{"formula": "digallium trisulfide", "sg": "R3̄c, #167", "xc": "Boltzmann equation in r²SCAN", "share of the lattice thermal conductivity that is tunnelling between modes at 300 K by the Boltzmann equation in r2SCAN [%]": 13.22, "ratio of the best direction's lattice thermal conductivity to the worst's at 300 K by the Boltzmann equation in r2SCAN": 1.63, "lattice thermal conductivity in its worst direction at 300 K by the Boltzmann equation in r2SCAN [W/(m K)]": 2.40, "mean width of the phonons, as a share of their frequency, at 300 K by the Boltzmann equation in r2SCAN [%]": 4.29, "mean lattice thermal conductivity in r2SCAN at 300 K [W/(m K)]": 2.9}
{"formula": "LN-type zinc tin trioxide", "xc": "Boltzmann equation in r²SCAN", "share of the lattice thermal conductivity that is tunnelling between modes at 300 K by the Boltzmann equation in r2SCAN [%]": 5.09, "ratio of the best direction's lattice thermal conductivity to the worst's at 300 K by the Boltzmann equation in r2SCAN": 1.15, "lattice thermal conductivity in its worst direction at 300 K by the Boltzmann equation in r2SCAN [W/(m K)]": 7.69, "mean width of the phonons, as a share of their frequency, at 300 K by the Boltzmann equation in r2SCAN [%]": 2.31, "mean lattice thermal conductivity in r2SCAN at 300 K [W/(m K)]": 8.07}
{"formula": "LaCN₂F", "sg": "Cmcm, #63", "xc": "Boltzmann equation in r²SCAN", "share of the lattice thermal conductivity that is tunnelling between modes at 300 K by the Boltzmann equation in r2SCAN [%]": 10.52, "ratio of the best direction's lattice thermal conductivity to the worst's at 300 K by the Boltzmann equation in r2SCAN": 1.19, "lattice thermal conductivity in its worst direction at 300 K by the Boltzmann equation in r2SCAN [W/(m K)]": 2.75, "mean width of the phonons, as a share of their frequency, at 300 K by the Boltzmann equation in r2SCAN [%]": 3.29, "mean lattice thermal conductivity at 300 K by the Boltzmann equation in r2SCAN [W/(m K)]": 3.00}